- monoclinic CsLi₂(OH)₃ (P2₁/m): r²SCAN compression modulus 28 GPa
- triclinic BaAu₂GeSeS₃ (P1): r2SCAN+rVV10 compression modulus 36 GPa
- FeB-type HfSi: r²SCAN compression modulus 159 GPa
- Hf4Fe3Pt (P4/mmm): PBEsol compression modulus 188 GPa
- tetragonal Y₂Cu₄GaSi₃ (P4̄m2): r²SCAN compression modulus 119 GPa
- monoclinic Ta₂PtSe₂S₄ (C2/m): r2SCAN+rVV10 compression modulus 45 GPa
- tetragonal V₄Mo₃Ru (P4/mmm): r²SCAN compression modulus 249 GPa
- monoclinic La₃InSn₃ (C2/m): r²SCAN compression modulus 57 GPa
- orthorhombic Ca₆Pt₅Ag (Cmmm): r²SCAN compression modulus 72 GPa
- trigonal PdAs₂O₆ (P3̄1m): r²SCAN compression modulus 167 GPa
- Ni3Sb (I4/mmm): r²SCAN compression modulus 182 GPa
- tetragonal Ti₃Ir₃Al₂ (P4/mmm): PBEsol compression modulus 197 GPa
- Mg3MnCo2 (Fd-3m): r²SCAN compression modulus 58 GPa
- beta-SnB₄O₇: r²SCAN compression modulus 146 GPa
- monoclinic Ca₃CdTe₄O₁₆ (P2): r²SCAN compression modulus 99 GPa
- monoclinic K₃MgZn₂As₃O₁₂ (C2): MACE-MPA-0 (machine-learned potential) compression modulus 46 GPa